Computed values

Calculations on a Sb-on-Ge substitution in La3GeSe2 in C2/m, no. 12 (1 out of 5) with DFT-PBEsol yield a substitution energy of -0.58 eV.
With DFT-PBEsol, we obtain for a N-on-Se substitution in rock-salt PbSe (1 out of 16) a substitution energy of 3.59 eV.
Calculations on an Y-on-Th substitution in ThCuAsO in P4/nmm, no. 129 (1 out of 8) with SevenNet-0 (machine-learned potential) yield a substitution energy of 0.50 eV.
Calculations on Fe substituting for Ta in M'-YTaO4 in P2/c (1 in 4) with GAM (remark: doubtful: it includes the strain energy of another functional's geometry) yield a substitution energy of 7.56 eV.